formula  space group  method  result
BeSiN₂(010) [Pna2₁]/Ag₂SiO₃(010) [P2₁2₁2₁] interface  -  r2SCAN+rVV10  work of separation 1.62 J/m²; shortest distance across 1.66 Å; interface dipole -0.02 eV
MgGa₂TeSe₃  P1  r2SCAN+rVV10  vibrational free energy (50 K) 29 meV/atom; vibrational free energy (100 K) 24 meV/atom; vibrational free energy (200 K) 3 meV/atom; vibrational free energy (298 K) -30 meV/atom; vibrational free energy (600 K) -172 meV/atom; vibrational free energy (1000 K) -421 meV/atom
SrScIrO₆  P312  r2SCAN meta-GGA  vibrational free energy (50 K) 63 meV/atom; vibrational free energy (100 K) 60 meV/atom; vibrational free energy (200 K) 50 meV/atom; vibrational free energy (298 K) 31 meV/atom; vibrational free energy (600 K) -63 meV/atom; vibrational free energy (1000 K) -242 meV/atom
CsNaZn₃O₄  Cm  r2SCAN meta-GGA  mean Bader charge (Cs) 0.79 e; mean Bader charge (Na) 0.85 e; mean Bader charge (Zn) 1.23 e; mean Bader charge (O) -1.34 e
C₁₄H₁₀CoN₆O₄  Cc  r2SCAN+rVV10  energy above hull 239 meV/atom; cohesive energy 5.24 eV/atom; density 1.70 g/cm³
Ti₄NiBi₂  I4/mcm  r2SCAN meta-GGA  density 8.16 g/cm³
Zr₄InC₂As  P-6m2  r2SCAN meta-GGA  resistivity times mean free path along worst axis 67.6 ×10⁻¹⁶ Ω m²
Ba₂Rh₅Si₄  Fmmm  r2SCAN meta-GGA  permittivity at 633 nm (ε1) 0.58; permittivity at 633 nm (ε2) 12